Compound; Theory; Hole momentum relaxation time [fs]; μ_p along the axis of maximum hole mobility, from full matrix elements [cm²/(V s)]; abs(S) at n_h = 10¹⁸ cm⁻³ (same model) [μV K⁻¹]; Density of states effective mass m*_d of holes from HSE06 bands [m₀]; Electron weighted mobility μ_w (mobility × DOS mass^(3/2)) [cm²/(V s)]; p-type weighted mobility μ_p(m_d*/m_0)^(3/2) [cm²/(V s)]
zinc-blende MgSe; PBEsol, with HSE06's band energies; 13; 17; 540; 2.11; 31; 52